Calculated properties

According to HSE, Mg13Mn [No. 12] (remark: not the ground state) has a total magnetic moment of 3.88 μB/formula unit.

According to HSE, KTaWN4 [I-4] has a total magnetic moment of 0.00 μB/formula unit.